DFT results

BaSb2F8 (C2/m, No. 12) by r²SCAN+rVV10 => electrons per atom (filled shells, F 2p) 5.7, band centre from the valence band top (filled shells, F 2p) -3.43 eV